Compound & Symmetry & Method & Result \\
\hline
Ta2NbMn3Co3Ga3 & Imm2 & r²SCAN & unit cell volume 307.6 Å³; number of formula units Z 2 \\
Ba2SrTi3O9 & Amm2, no. 38 & PBEsol & unit cell volume 371.6 Å³; number of formula units Z 2 \\
cubic strontium titanium oxide & - & LDA & unit cell volume 57.58 Å³; number of atoms in the cell 5; volume per atom 11.52 Å³ \\
K2YCuI6 & Fm-3m, no. 225 & PBEsol & unit cell volume 1535 Å³; number of formula units Z 4 \\
NbI2Br2 & Cm, no. 8 & r2SCAN+rVV10 & unit cell volume 655.0 Å³; number of formula units Z 4; volume per atom 32.75 Å³ \\
SiO2 & P6222 & PET-OMat-S (machine-learned potential) & unit cell volume 126.2 Å³; number of formula units Z 3 \\
Na3TeO3F3 & R3, no. 146 & r²SCAN & unit cell volume (hexagonal axes, 30 atoms) 399.1 Å³ \\
La2Pt3AuSi4 & P-4m2 & r²SCAN & unit cell volume (Z = 1) 185.9 Å³ \\
Sc2AsTe & C2/m, no. 12 & HSE06 & unit cell volume (8 atoms) 181.6 Å³ \\
Na3Ag2AuC6 & C2/m, no. 12 & r²SCAN & unit cell volume 437.6 Å³; number of formula units Z 2 \\
Zr3Cu4 & I4/mmm, no. 139 & r²SCAN & unit cell volume 230.4 Å³; number of formula units Z 2 \\
Sr3Be3W2O12 & Ia-3d, no. 230 & r²SCAN & unit cell volume 1813 Å³; number of atoms in the cell 160 \\
ordered Sr0.5Ca0.5Se0.5Te0.5 & R3m, no. 160 & PBEsol & unit cell volume (hexagonal axes, 12 atoms) 364.6 Å³ \\
Cs2Na2TiTe4 & C222, no. 21 & HSE06 & unit cell volume (Z = 2) 794.7 Å³; volume per atom 44.15 Å³ \\
SiGe5C2 & P3m1, no. 156 & LDA & unit cell volume 141.3 Å³; number of formula units Z 1 \\
Al3NP2 & C222 & PBEsol & unit cell volume (24 atoms) 394.5 Å³; volume per atom 16.44 Å³ \\
V2WNi & P4/mmm, no. 123 & r2SCAN+rVV10 & unit cell volume 52.48 Å³; number of atoms in the cell 4 \\
t-hafnium dioxide & - & LDA & unit cell volume 63.14 Å³; number of formula units Z 2; volume per atom 10.52 Å³ \\
cobalt pernitride & Pa-3, no. 205 & PBEsol & unit cell volume (Z = 4) 90.84 Å³ \\
Y2SnS4 & Fd-3m, no. 227 & r2SCAN+rVV10 & unit cell volume (Z = 8) 1520 Å³ \\
AlAsO4 & P3121 & SevenNet-0 (machine-learned potential) & unit cell volume 261.0 Å³; number of formula units Z 3 \\
molybdenum ditelluride & Pmn2_1, no. 31 & r2SCAN+rVV10 & unit cell volume (Z = 4) 312.6 Å³; volume per atom 26.05 Å³ \\
Fe2O(PO4) & C2/c, no. 15 & r2SCAN+U & unit cell volume (Z = 4) 359.7 Å³ \\
zirconium(IV) chloride & P2/c, no. 13 & PBE & unit cell volume 357.8 Å³; number of atoms in the cell 10 \\